Formula & Symmetry & System & Theory & Remark & Result & experimental value \\
\hline
Pbam Pb3O4(100) on F-43m GaAs(110) & - & - & r2SCAN+rVV10 with HSE06 band edges & - & VBM of the film relative to the substrate -0.649 eV; CBM of the film relative to the substrate -0.213 eV & - \\
O1-NiO2 & P-3m1 & - & r2SCAN+U and r2SCAN+U+rVV10 & - & highest LO frequency of the IR-active modes 698 cm⁻¹ & - \\
YBiO$_{3}$ & R3c, no. 161 & conduction-band electrons & HSE06 + SOC & - & S (300 K, doping 1e+18 cm⁻³) -566 μV K⁻¹; S (300 K, doping 1e+19 cm⁻³) -369 μV K⁻¹; S (300 K, doping 1e+20 cm⁻³) -182 μV K⁻¹; S (300 K, doping 1e+21 cm⁻³) -53 μV K⁻¹ & - \\
NaGdPo$_{2}$ & R-3m, no. 166 & - & r2SCAN+rVV10 & - & energy above hull (E$_{hull}$) 0.0 meV/atom; cohesive energy per atom 3.85 eV per atom; density ρ 7.34 g/cm³; formation energy with SOC -1.168 eV per atom & - \\
wurtzite AlN & P6$_{3}$mc, no. 186 & Si dopant on an Al site neighboring a N monovacancy & hybrid DFT (HSE06) & Si_Al–v_N(+4) may not be converged & pair binding energy (Fermi level at the valence band maximum, energy cost of separating the pair) -1.61 eV & - \\
ZnBr$_{2}$ & I4$_{1}$/acd, no. 142 & Cu dopant on a Zn site & r2SCAN+rVV10 with HSE06 band edges & - & ZPL energy for electron capture by the 0 charge state 2.45 eV; E$_{rel}$ (e⁻ capture at q = 0) 0.34 eV; mean phonon energy E$_{ph}$ for capture of an electron by the 0 charge state 22 meV; lower bound on the Huang–Rhys factor S for electron capture in charge state 0 15.5; classical barrier for electron capture by multiphonon emission at a center of charge 0 3.29 eV; emission maximum assuming radiative electron capture by a center of charge 0 2.11 eV & - \\
C$_{3}$H$_{9}$IN$_{6}$O & P-1, no. 2 & - & r2SCAN+rVV10 & - & avg. Bader charge (C) 1.76 e; avg. Bader charge (H) 0.52 e; avg. Bader charge (O) -1.23 e; avg. Bader charge (N) -1.33 e; avg. Bader charge (I) -0.72 e & - \\
rock-salt PbSe & - & - & B3LYP & - & a-axis length 6.295 Å & a = 6.124 Å (halite, 298 K) \\
film of In(101) on Cr$_{3}$C$_{2}$(100), lattice match 4 & - & - & r2SCAN+rVV10 & - & ideal work of separation 2.53 J m⁻²; shortest distance across the interface 2.59 Å; contact potential difference V$_{CPD}$ -0.109 eV & - \\
RaCaMgP$_{2}$ & Cmc2$_{1}$, no. 36 & - & r2SCAN+rVV10 & - & ΔE$_{f}$ -1.21 eV per atom & - \\
CdZnSi$_{2}$P$_{4}$ & I-4, no. 82 & - & hybrid DFT (HSE06) & - & ΔE$_{f}$ -0.32 eV per atom & - \\
BaAg$_{3}$Sn & I4mm, no. 107 & - & DFT (r2SCAN) & - & bare Drude plasma energy 3.37 eV; lowest principal unscreened plasma frequency 3.24 eV; energy of the lowest plasmon mode 8.19 eV; plasmonic quality factor −ε$_{1}$/ε$_{2}$ at 633 nm 0.08; solar absorptance of an opaque sample 43 %; daylight transmission at 10 nm thickness 25 % & - \\
TiSnO$_{3}$ & P2$_{1}$/m, no. 11 & In dopant on a Sn site & DD-RSH-CAM & - & (+/0) charge transition level above the VBM 1.59 eV; donor ionization energy (+/0) 2.12 eV; acceptor ionization energy (0/-) 1.62 eV; (0/-) charge transition level below the CBM 2.09 eV & - \\
(0001)-oriented WMo$_{2}$Se$_{2}$S$_{4}$ surface & P3m1, no. 156 & terminated by Se over Mo, Se, S and Mo, from the bulk band edges & hybrid DFT (HSE06) & - & VBM depth below vacuum 5.52 eV & - \\
Cr$_{4}$InGeC$_{2}$ & P6$_{3}$/mmc, no. 194 & double counting: fixed, bands: pbesol, kelvin: 600 & PBEsol+DMFT at 600 K with a fixed double counting & - & minimum of the magnetic-ion character at the VBM and at the CBM (DMFT, 0 if gapless or if the gap is set by a wide band) 0.00 % & - \\
film of B$_{6}$O(01-12) on MgSiN$_{2}$(010) & - & - & r2SCAN+rVV10 & - & ideal work of separation 4.14 J m⁻²; shortest distance across the interface 1.53 Å; interface dipole barrier 1.54 eV & - \\
Al$_{7}$P$_{2}$As$_{4}$Sb & R3m, no. 160 & - & DFT (PBEsol) & - & computed bandgap energy 0.23 eV & - \\
BiCuSnTe$_{3}$ & P2$_{1}$/m, no. 11 & - & r2SCAN+rVV10 & - & single-crystal elastic constant C44 6.5 GPa; single-crystal elastic constant C55 12.0 GPa; single-crystal elastic constant C66 38.1 GPa; single-crystal elastic constant C15 2.7 GPa; single-crystal elastic constant C25 1.0 GPa; single-crystal elastic constant C35 4.1 GPa & - \\
BaCu2Ga5 & Immm & - & DFT (r2SCAN) & - & Debye temperature Θ$_{D}$ from the average sound velocity 300.9 K & - \\
Cu3TaS4 & Pmn21 & - & r2SCAN + SOC & - & spin-splitting energy ΔE (VB) 0.00 meV; linear spin-splitting coefficient for holes 0.11 eV Å; SOC-induced conduction-band spin splitting 25 meV & - \\
Cs$_{2}$CuHgF$_{6}$ & I4/mmm, no. 139 & - & DFT (r2SCAN) & - & magnitude of m$_{s}$(Cu) with SOC 0.74 μ_B; net spin magnetisation including spin-orbit coupling 1.00 μB per formula unit & - \\
ZnTiO$_{3}$ & P-1, no. 2 & - & HSE06+BSE & - & E$_{b}$ (lowest direct exciton) 1.211 eV; first bright exciton energy E$_{X}$ 4.152 eV; n$_{BSE}$(589 nm) 2.057 & - \\
YSb3S6 & P21/m & - & DFT (r2SCAN) & - & ΔE$_{f}$ -0.78 eV per atom & - \\
LaZnSnH & P4/nmm, no. 129 & - & DFT (r2SCAN) & - & magnitude of e²qQ/h at the H site 0.0086 MHz; maximum hydrogen nuclear quadrupole resonance (NQR) frequency 0.0064 MHz & - \\